Computed values

Formula  Symmetry  measured  Method  Mean field temperature [K]  Curie Weiss temperature [K]  Magnon bandwidth [meV]
Sc4CSb2  I4/mmm, #139  -  r²SCAN  177  176  448
Zn-kapellasite (Cu3Zn(OH)6Cl2)  -  Cu3Zn(OH)6Cl2 (phase not stated): Curie-Weiss temperature -314 K (printed as magnitude, antiferromagnetic coupling)  r2SCAN+U+rVV10  16  16  16